Computed values

intermetallic Ir<sub>2</sub>CdAl (#123) | HSE03 | unit cell volume (4 atoms) 59.70 Å³
B1 CNb | DFT-PBEsol | unit cell volume 89.43 Å³ | number of atoms in the cell 8 | volume per atom 11.18 Å³
FeO<sub>2</sub> (iron oxide) (#70) | r²SCAN+U | unit cell volume (Z = 16) 560.2 Å³
NaCr3V2S8 (Cm) | DFT-r2SCAN | unit cell volume (28 atoms) 510.4 Å³
B<sub>3</sub>N<sub>2</sub>P (#44) | PET-MAD-S 1.6 (machine-learned potential) | unit-cell volume (12 atoms) 92.63 Å³
BaSrZr<sub>2</sub>O<sub>6</sub> (barium strontium zirconium oxide) (#123) | SevenNet-0 (machine-learned potential) | unit cell volume 150.9 Å³ | number of formula units Z 1
Ge<sub>2</sub>Lu<sub>2</sub>O<sub>7</sub> (#12) | DFT-r2SCAN | unit cell volume (Z = 2) 298.5 Å³
CsNbSe<sub>3</sub> (cesium niobium selenide) (#186) | r²SCAN+rVV10 | volume of the conventional unit cell (Z = 2) 303.0 Å³